* MgGeO3 [P21/m], at 600 K: r2SCAN+rVV10 lattice thermal conductivity (a) 7.2 W/(m K), lattice thermal conductivity (b) 18 W/(m K), lattice thermal conductivity (c) 2.8 W/(m K)
* Cr2S2IBr [Pmm2], temperature: 600 K: r2SCAN+rVV10 lattice thermal conductivity 3.6 W/(m K), isotopically pure lattice thermal conductivity 3.6 W/(m K), lattice thermal conductivity in 100 nm grains 2.8 W/(m K), lattice thermal diffusivity 2.1 mm²/s, isochoric heat capacity 1.69 MJ/(m³ K), heat capacity weighted anharmonic linewidth percent of frequency 2.3
* Ca2TeO5 [C2/c], at 600 K: r2SCAN lattice thermal conductivity 2.7 W/(m K), isotopically pure lattice thermal conductivity 2.7 W/(m K), lattice thermal conductivity in 100 nm grains 2.4 W/(m K), lattice thermal diffusivity 0.94 mm²/s, isochoric heat capacity 2.89 MJ/(m³ K), heat capacity weighted anharmonic linewidth percent of frequency 5.3
* Cs3TaSe4 [Pnma], temperature: 300 K: r2SCAN+rVV10 lattice thermal conductivity 0.23 W/(m K), isotopically pure lattice thermal conductivity 0.23 W/(m K), lattice thermal conductivity in 100 nm grains 0.22 W/(m K), lattice thermal diffusivity 0.22 mm²/s, isochoric heat capacity 1.03 MJ/(m³ K), heat capacity weighted anharmonic linewidth percent of frequency 6.6
* A15 Mo3Ge, temperature: 600 K: r2SCAN (remark: metallic, and in good metals electrons carry most of the heat; by r2SCAN, their part is 48 W/(m K) at 300 K; the lattice part leaves out scattering by electrons, so may be too high) lattice thermal conductivity 15 W/(m K), isotopically pure lattice thermal conductivity 17 W/(m K), lattice thermal conductivity in 100 nm grains 11 W/(m K), lattice thermal diffusivity 5.4 mm²/s, isochoric heat capacity 2.70 MJ/(m³ K), heat capacity weighted anharmonic linewidth percent of frequency 0.50
* GdY15O24 [C2], temperature: 600 K: r2SCAN lattice thermal conductivity (a) 5.3 W/(m K), lattice thermal conductivity (b) 5.4 W/(m K), lattice thermal conductivity (c) 5.5 W/(m K)
* Cs3Ho2Br9 [R-3c], temperature: 300 K: r2SCAN+rVV10 lattice thermal conductivity (a) 0.29 W/(m K), lattice thermal conductivity (b) 0.29 W/(m K), lattice thermal conductivity (c) 0.35 W/(m K)
* MgTeO4 [P2_1/c], temperature: 300 K: r2SCAN lattice thermal conductivity 19 W/(m K), isotopically pure lattice thermal conductivity 19 W/(m K), lattice thermal conductivity in 100 nm grains 11 W/(m K), lattice thermal diffusivity 7.1 mm²/s, isochoric heat capacity 2.66 MJ/(m³ K), heat capacity weighted anharmonic linewidth percent of frequency 0.93